First-principles data

Calculations on Pa2N3Cl (C2/m) (at 300 K) with r2SCAN+rVV10 yield a median velocity of phonons carrying heat along the worst-conducting direction of 1.4 km s⁻¹ and a median relaxation time τ of the heat carriers in the most thermally resistive direction of 67 ps.
With r2SCAN, we obtain for ZnHgSe2 (No. 8) (pressure: 1 GPa) a longest Hg bond length in the first coordination shell of 2.658 Å and a relative volume change of -1.667 %.
Calculations on interstitial S in PdGeS3 (No. 12) (under the most favorable growth conditions for the defect) with r2SCAN+rVV10 with HSE06 band edges (remark: further charges may be stable) yield a defect formation energy at mid-gap of 1.86 eV.
Calculations on a neutral Fe vacancy (site 5 of 5) in Fe14AlSi (P4/mmm) (32-atom cell) with r2SCAN yield an avg. 1NN radial relaxation around the defect (+ outward, − inward) of -0.036 Å and a maximum change in position of a host atom of 0.161 Å.
With r2SCAN+SOC, we obtain for electrons in the conduction band of SnCdCu2SeS3 (No. 8) (remark: The undoped crystal's own electrons and holes change the coefficient by 10 μV/K or more up to 10¹⁸ per cm³ at 600 K and up to 10¹⁹ at 900 K, and the second set's often at heavier doping and lower temperature too. Those values hang on the gap, and on giving electrons and holes the same relaxation time. r2SCAN usually makes a gap too narrow. HSE06 gives these bands a gap of 0.97 eV) a (S²σ/τ)_max at T = 600 K subject to abs(S) ≥ 100 μV/K of 2.8 ×10¹⁰ W/(m K² s) and a (S²σ/τ)_max at T = 900 K subject to abs(S) ≥ 100 μV/K of 6.6 ×10¹⁰ W/(m K² s).
With HSE06, we obtain for Sn3TeS8 (No. 166) a calculated energy band gap of 0.97 eV.
With HSE12s, we obtain for a (110) slab of Fe2WV (slab thickness of about 8 Å) an electronic density of states near the Fermi level (within about 0.2 eV) of 0.660 states/eV per atom.
With HSE06, we obtain for Ag2HfF6 (C2/c) a calculated smallest direct gap of 4.21 eV, a calculated fundamental gap including spin–orbit effects of 4.08 eV and a calculated spin-orbit-corrected direct band-gap energy of 4.12 eV.
With r2SCAN+rVV10, we obtain for sulphuric acid (H2SO4) (No. 14) a hull distance of 0.0 meV/atom, a cohesive energy of 3.97 eV per atom and a crystallographic density Dx of 2.37 g cm⁻³.
Calculations on Ba5Ru2O11 (No. 15) with r2SCAN yield a mean force-constant self-term for Ba of 97 N/m, a mean force-constant self-term for Ru of 563 N/m and a mean force-constant self-term for O of 165 N/m.
With r2SCAN+rVV10, we obtain for FeRb3S3 (No. 14) a stiffness coefficient c44 of 9.2 GPa, a stiffness coefficient c55 of 11.1 GPa, a stiffness coefficient c66 of 9.0 GPa, a stiffness coefficient c15 of 6.6 GPa, a stiffness coefficient c25 of 0.1 GPa and a stiffness coefficient c35 of 3.3 GPa.
With r2SCAN with HSE06 band edges, we obtain for a Na-site vacancy in PrNaO2 (No. 141) (remark: further charges may be stable) a no. of unpaired electrons for defect charge 0 of 1 and a no. of unpaired electrons for defect charge -1 of 0.00.
With r2SCAN, we obtain for InGaWO6 (P-31c) (at 600 K) a lattice thermal conductivity along the a axis within a single 100 nm grain of 2.8 W/m-K, a b-axis κph within one 100 nm crystallite of 2.8 W/m-K and a grain-interior phonon thermal conductivity parallel to c at 100 nm grain size of 2.3 W/m-K.
With r2SCAN, we obtain for AgCuHgSiS4 (I-4) (at 300 K) a median phonon mean free path for heat conduction of 17 nm, a median group velocity of heat-carrying phonons of 1.5 km s⁻¹ and a median relaxation time of heat-carrying phonons of 11 ps.
Calculations on WMo (Imma) with r2SCAN yield a plasma frequency of 7.43 eV, an rms Fermi velocity ⟨v_F²⟩^(1/2) of 8.59 ×10⁵ m/s, an interconnect figure of merit ρλ of 8.11 ×10⁻¹⁶ Ω m², a lowest Drude plasma frequency of 7.31 eV, a maximum Drude plasma frequency of 7.56 eV and a product of resistivity and electron mean free path along the most favourable axis of 8.10 ×10⁻¹⁶ Ω m².
Calculations on Al2SrSe4 (No. 66) (600 K) with r2SCAN+rVV10 yield a lattice thermal conductivity along the a axis within a single 100 nm grain of 1.8 W/m-K, a b-axis κph within one 100 nm crystallite of 0.87 W/m-K and a grain-interior phonon thermal conductivity parallel to c at 100 nm grain size of 0.75 W/m-K.